1. Li2Ni3Fe2O7 in Cm: r²SCAN+U unit cell volume (Z = 2) 250.9 Å³